Calculated properties

- CoRh3Ru4 (P2/m, monoclinic): PBEsol+DMFT γ 32.680 mJ/(mol K²)
- AuS2V (R-3m, rhombohedral), under 15 GPa pressure: PBEsol+DMFT γ 4.788 mJ/(mol K²)
- TaMoS4 (Pmma), sheet, 2 layers: PBEsol+DMFT γ 5.850 mJ/(mol K²)
- manganese aluminum (MnAl) (Pm-3m, cubic), +0.8% biaxial strain parallel to (001): PBEsol+DMFT γ 44.38 mJ/(mol K²)
- Co4PdSc5 (P4/mmm, tetragonal): PBEsol+DMFT γ 16.35 mJ/(mol K²)
- Cu3O3S2Sr2 (Imm2, orthorhombic): PBEsol+DMFT γ 13.31 mJ/(mol K²)
- VWN2 (Pmm2): PBEsol+DMFT γ 5.972 mJ/(mol K²)
- NbPt8V (Cmmm, orthorhombic): PBEsol+DMFT γ 26.36 mJ/(mol K²)
- molybdenum diselenide (MoSe2) (P21/m, monoclinic), -1.2% biaxial strain parallel to (001): PBEsol+DMFT γ 1.425 mJ/(mol K²)
- AlNTi2 MAX phase, strained +2.25% in shear between [0001] and [11-20]: PBEsol+DMFT γ 5.512 mJ/(mol K²) [experimental value: unstrained AlNTi2 (MAX phase, P63/mmc): Sommerfeld coefficient = 5.92 mJ/(mol K²) (low-temperature heat capacity)]
- Ga2LuPd2 (I4/mmm, tetragonal): PBEsol+DMFT γ 7.075 mJ/(mol K²)
- Ir2NiSe4 (C2/m, monoclinic), -0.8% strain applied along the [001] axis: PBEsol+DMFT γ 18.221 mJ/(mol K²)
- CMoN2Nb3 (Imm2, orthorhombic): PBEsol+DMFT γ 7.322 mJ/(mol K²)
- Al2IrRh (Fm-3m, cubic): PBEsol+DMFT γ 3.360 mJ/(mol K²)
- Nb2O6Ta (P42/mnm, tetragonal), (001) surface, 13.1 Å thick layer: PBEsol+DMFT γ 15.687 mJ/(mol K²)
- Fe2Ni2V (C2/m, monoclinic): PBEsol+DMFT (remark: not the ground state) γ 35.680 mJ/(mol K²)
- Al4CoIrNi2 (Pmmm, orthorhombic): PBEsol+DMFT γ 16.136 mJ/(mol K²)
- A15 AlMo3: PBEsol+DMFT γ 4.216 mJ/(mol K²)
- CoPt2Rh6, (100) thin film, roughly 11 angstroms thick, using the ordered phase's crystallographic axes, outermost rhodium atoms replaced by iridium: PBEsol+DMFT γ 55.692 mJ/(mol K²)
- PPtRu (F-43m, cubic): PBEsol+DMFT γ 2.568 mJ/(mol K²)
- FeMn2V3 (P4/mmm, tetragonal): PBEsol+DMFT γ 28.866 mJ/(mol K²)
- Al3In2RhY3 (P-62m, hexagonal): PBEsol+DMFT γ 9.972 mJ/(mol K²)
- FeSi2Ti2 (C2/m, monoclinic), -3% biaxial strain parallel to (001): PBEsol+DMFT γ 6.895 mJ/(mol K²)
- Al8Mo2W (C2/m, monoclinic), (100) surface, 13.5 Å thick layer: PBEsol+DMFT γ 14.88 mJ/(mol K²)